With r²SCAN+rVV10, we obtain for monoclinic C13H14Co in Pc, no. 7 an elastic constant C11 of 23.1 GPa, an elastic constant C12 of 5.3 GPa, an elastic constant C13 of 7.7 GPa, an elastic constant C22 of 31.0 GPa, an elastic constant C23 of 8.4 GPa and an elastic constant C33 of 23.2 GPa.
Calculations on monoclinic Ca4Cu in C2/m, no. 12 with r2SCAN yield an elastic constant C46 of 0.2 GPa.